DFT results

Ge [P6<sub>3</sub>/mmc] by DFT (r2SCAN) -> cell volume 75.29 Å³, number of atoms in the cell 4
CaCdGe<sub>2</sub>N<sub>4</sub> [I-4] by r²SCAN+rVV10 -> unit cell volume 209.1 Å³, number of atoms in the cell 16, volume per atom 13.07 Å³